Computed values

Ba₃Mg₂Sc₂As₂O₅ in I4/mmm, #139; r2SCAN; calculated density 4.97 g cm⁻³; atomization energy per atom 5.33 eV per atom
amorphous Hf60Zr40 oxide; r²SCAN+rVV10 (remark: a learned potential made the glass); mass density (ρ) 7.93 g cm⁻³